r2SCAN meta-GGA gives Y3Ni5Si (space group Imma) a resistivity times mean free path along worst axis of 27.3 ×10⁻¹⁶ Ω m².
HSE06 hybrid DFT gives the N-Al pair (N(O)–Al(Ge)) in rutile germania (space group P4_2/mnm) a transition level above valence band (-1/-2) of 3.04 eV and a transition level below conduction band (-1/-2) of 0.70 eV.
the study of adsorption in HSE06 (starting from r2SCAN+rVV10's structures) predicts that a Sb3AsS6(0 1 0) slab (space group Pmc2_1) has an adsorption energy of CO by HSE06 of -0.25 eV.
r2SCAN meta-GGA gives Li6OsN4 (space group P4_2/nmc) a nearest neighbours (Os–N) of 1.88 Å and a nearest neighbours (Li–N) of 1.98 Å.
r2SCAN shifted to the HSE06 gap gives PdSe (space group P42/mbc) a computed onset above band gap of 0.10 eV, an onset of direct absorption at 10 per μm of 1.28 eV, a direct absorption at 589 nm of 53 per μm and an efficiency of an ideal solar cell 0.5 μm thick by direct absorption of 27.3 %.
DFT (PBEsol) predicts that VIr (space group Pmma) has a density of states within about 0.2 eV of the Fermi level of 1.349 states/eV per atom and a mean Fermi velocity of 2.850 10⁵ m/s.
r2SCAN meta-GGA predicts that aluminum arsenide (space group P4_2/mnm) has a bulk over shear modulus of 2.31, a longitudinal sound speed of 5.53 km/s, a transverse sound speed of 2.90 km/s, a mean sound speed of 3.24 km/s, a Debye temperature of 335 K and a minimum lattice thermal conductivity of 0.76 W/(m K). As measured, AlAs (F-43m) has a longitudinal speed of sound of 5.7 km/s (approximate, derived from GaAs/AlAs superlattice line frequencies with elastic model, along growth axis, Raman folded acoustic phonons). As measured, AlAs (sphalerite, F-43m) has a Debye temperature of 417 K.
r2SCAN meta-GGA predicts that a Ba2SnF8(2 0 -1) slab (space group C2/m) (F termination above F and Ba) has a computed gap at face of 4.99 eV.
r2SCAN with HSE06 band edges gives Mg replacing Y (Mg(Y)) in M'-yttrium tantalate (space group P2/c) a zero phonon line (electron capture at charge 0) of 4.73 eV, a relaxation energy (electron capture at charge 0) of 1.37 eV, a mean phonon energy (electron capture at charge 0) of 57 meV, a lower bound on the Huang Rhys factor (electron capture at charge 0) of 24.0, a classical barrier to nonradiative capture (electron capture at charge 0) of 2.06 eV and an emission peak if radiative (electron capture at charge 0) of 3.36 eV.
r2SCAN meta-GGA gives NaTl3Mo2O8 (space group P-3m1) a r2SCAN gap without the coupling of 3.66 eV.
rVV10 gives TiAuCl6 (space group P-1) a lowest optical phonon at the zone centre (negative if imaginary) of 62.30 cm⁻¹.
r2SCAN meta-GGA predicts that Ti3Mn2Rh (space group P4/mmm) has a states at the Fermi level per eV per atom of its element (Ti 3d) of 0.26, a states at the Fermi level per eV per atom of its element (Mn 3d) of 0.68 and a states at the Fermi level per eV per atom of its element (Rh 4d) of 0.16.